Computed values

Ti2WMoCo8 (space group P3m1) / DFT-PBEsol / D(E) averaged from about 0.4 eV below to about 0.4 eV above E_F: 1.428 states/eV per atom / DOS spin polarization near E_F: -12.17 % / maximum atom-resolved spin moment: 0.791 μ_B